{"compound": "Mg2Co2Si", "space_group": "P4/mbm", "method": "HSE", "unit cell volume (Z = 2) [Å³]": 138.0}
{"compound": "MnTlAs", "space_group": "P4/nmm", "method": "r²SCAN", "volume of the unit cell [Å³]": 147.2, "number of atoms in the cell": 6, "volume per atom [Å³]": 24.54}
{"compound": "wurtzite InN", "method": "LDA", "unit cell volume [Å³]": 60.20, "number of formula units Z": 2}
{"compound": "Sc3AlN4", "space_group": "P4/mmm", "method": "SevenNet-0 (machine-learned potential)", "unit cell volume [Å³]": 86.45, "number of atoms in the cell": 8}
{"compound": "BaPdO3", "space_group": "Pm-3m", "method": "r²SCAN", "unit cell volume [Å³]": 66.80, "number of atoms in the cell": 5, "volume per atom [Å³]": 13.36}
{"compound": "V6CN3", "space_group": "R3", "method": "r²SCAN", "conventional cell volume (hexagonal axes, Z = 3) [Å³]": 294.6}
{"compound": "Zr2Si", "space_group": "I4/mmm", "method": "r2SCAN+rVV10", "unit-cell volume (12 atoms) [Å³]": 232.2}
{"compound": "Sn3Pb2Si3", "space_group": "Amm2", "method": "r²SCAN", "unit cell volume [Å³]": 486.6, "number of formula units Z": 2}
{"compound": "NiRhF6", "space_group": "R-3", "method": "GGA-PBEsol", "unit cell volume (hexagonal axes) [Å³]": 281.2, "number of formula units Z": 3}
{"compound": "Ca2ScBiO6", "space_group": "Fm-3m", "method": "LDA", "cell volume V [Å³]": 524.5, "number of atoms in the cell": 40}
{"compound": "KMo3Te3", "space_group": "P63/m", "method": "r2SCAN+SOC", "cell volume V [Å³]": 383.3, "number of formula units Z": 2}
{"compound": "CsO3", "space_group": "P21/m", "method": "r²SCAN", "unit cell volume [Å³]": 162.7, "number of formula units Z": 2, "volume per atom [Å³]": 20.34}
{"compound": "CuCd(SeO3)2", "space_group": "P21/c", "method": "LDA", "cell volume V [Å³]": 531.2, "number of atoms in the cell": 40, "volume per atom [Å³]": 13.28}
{"compound": "Ba2SrScO6", "space_group": "Fm-3m", "method": "GGA-PBEsol", "unit cell volume [Å³]": 660.8, "number of formula units Z": 4, "volume per atom [Å³]": 16.52}
{"compound": "InSn3", "space_group": "I-42d", "method": "MACE-MPA-0 (machine-learned potential)", "conventional cell volume [Å³]": 452.0, "number of atoms in the cell": 16}
{"compound": "Ti4ZnPbC2", "space_group": "P-6m2", "method": "MACE-MPA-0 (machine-learned potential)", "unit cell volume (Z = 1) [Å³]": 118.3, "volume per atom [Å³]": 14.78}
{"compound": "Mn5Ge", "space_group": "R32", "method": "optB88-vdW", "remark": "not the ground state; doubtful", "unit-cell volume (hexagonal axes, 18 atoms) [Å³]": 205.2}
{"compound": "CdZnO2", "space_group": "P-4m2", "method": "GGA-PBE", "unit cell volume [Å³]": 57.71, "number of formula units Z": 1}
{"compound": "MnFeAlB2", "space_group": "Amm2", "method": "r²SCAN", "unit cell volume [Å³]": 91.90, "number of formula units Z": 2, "volume per atom [Å³]": 9.190}
{"compound": "TiRuPtAl", "space_group": "I-4m2", "method": "GGA-PBEsol", "volume of the unit cell (Z = 2) [Å³]": 113.4, "volume per atom [Å³]": 14.18}
{"compound": "Cu4SiGeS6", "space_group": "P1", "method": "AM05", "unit cell volume [Å³]": 213.1, "number of formula units Z": 1, "volume per atom [Å³]": 17.76}
{"compound": "Rh4Sb4SeS3", "space_group": "R3", "method": "HSE", "cell volume V (hexagonal axes) [Å³]": 668.0, "number of formula units Z": 3}
{"compound": "IrRu7", "space_group": "Fm-3m", "method": "r²SCAN", "conventional cell volume (32 atoms) [Å³]": 437.8}
{"compound": "B2 RuTi", "method": "r²SCAN", "unit cell volume [Å³]": 28.83, "number of formula units Z": 1}